Calculated properties

Q: What does PET-MAD corrected by r²SCAN, by classical dynamics give for cubic perovskite LiSrH3 (element: H, temperature: 600, vacancies: 2)?
A: The log₁₀ D*(H) (value or upper bound, 600 K, 2% H vacancies, MD with a DFT-corrected MLIP) is -6.35 cm²/s, the log H-ion conductivity (or upper bound) at 600 K with 2% H vacancies is -0.99 log₁₀ of S/cm and the activation energy of hydrogen self-diffusion with 2% vacancies on the hydrogen sublattice from molecular dynamics with a DFT-corrected interatomic potential is 0.36 eV.